First-principles data

When a hydrogen interstitial (Hᵢ) in hexagonal ZrS₂ (space group P6₃mc, #186) (in the growth that favours it most) is calculated with r²SCAN+rVV10 with HSE06 band edges (remark: further charges may be stable), the formation energy with Fermi level in mid gap is 0.74 eV.

When C on As's site in MgGeAs2 (space group I-42d) (in the growth that favours it most) is calculated with r²SCAN with HSE06 band edges, the formation energy with Fermi level in mid gap is 2.40 eV.

We ran r²SCAN+rVV10 with HSE06 band edges on tellurium on the antimony site (TeSb) in wurtzite InSb (in the growth that favours it most) and found that its formation energy with Fermi level in mid gap is 0.11 eV.

When a hydrogen interstitial (Hᵢ) in monoclinic RhSbAs (space group P2₁/c, #14) (in the growth that favours it most) is calculated with r²SCAN with HSE06 band edges, the formation energy with Fermi level in mid gap is 1.46 eV.